Calculated properties

Within r2SCAN+rVV10, orthorhombic Au2GeTe3 [Cmc21] is found to have an energy above hull of 114 meV/atom, a cohesive energy of 3.16 eV/atom, a states at Fermi level of 0.04 per eV per atom, an unenhanced Sommerfeld coefficient of 0.66 mJ/(mol K²), a density of 7.86 g/cm³ and a formation energy with spin-orbit coupling of 0.046 eV/atom.
orthorhombic Cu2ZnSiTe2S2 [Fmm2] was studied in r2SCAN, where its isochoric heat capacity (50 K) equals 64.0 J/(mol K), its isochoric heat capacity (100 K) equals 120.8 J/(mol K), its isochoric heat capacity (200 K) equals 168.0 J/(mol K), its isochoric heat capacity (298 K) equals 184.0 J/(mol K), its isochoric heat capacity (600 K) equals 195.2 J/(mol K) and its isochoric heat capacity (1000 K) equals 197.6 J/(mol K).
Within PBEsol+DMFT, hexagonal VSTe [P-6m2] is found to have an electronic heat capacity coefficient γ of 16.965 mJ/(mol K²).
orthorhombic calcium nickel silicide CaNi2Si [Cmcm] was studied in r2SCAN, where its energy above hull equals 39 meV/atom, its cohesive energy equals 4.52 eV/atom, its states at Fermi level equals 0.37 per eV per atom, its unenhanced Sommerfeld coefficient equals 3.48 mJ/(mol K²) and its density equals 4.62 g/cm³.
Within r2SCAN, the compound Pt3Sn is found to have a volume change on forming from the elements of -11.19 %, a heat of formation of -163.84 kJ/mol, an energy above competing phases of -34.64 kJ/mol, a Young's modulus of 179.100 GPa, a bulk modulus of 221.6 GPa and a shear modulus of 65.6 GPa.
Cu2ZnGeTe3S [Cm] was studied in r2SCAN+rVV10, where its vibrational entropy (50 K) equals 44.8 J/(mol K), its vibrational entropy (100 K) equals 118.4 J/(mol K), its vibrational entropy (200 K) equals 228.8 J/(mol K), its vibrational entropy (298 K) equals 302.4 J/(mol K), its vibrational entropy (600 K) equals 438.4 J/(mol K) and its vibrational entropy (1000 K) equals 539.2 J/(mol K).
BaSrCa2Au [P4/mmm] was studied in r2SCAN, where its energy above hull equals 38 meV/atom, its cohesive energy equals 2.64 eV/atom, its states at Fermi level equals 0.73 per eV per atom, its unenhanced Sommerfeld coefficient equals 8.60 mJ/(mol K²), its density equals 3.82 g/cm³ and its formation energy with spin-orbit coupling equals -0.365 eV/atom.
A (001) film of Pd2Al (about 15 Å thick, with Ag for the outermost Pd) was studied in PBEsol+DMFT, where its electronic heat capacity coefficient γ equals 2.115 mJ/(mol K²).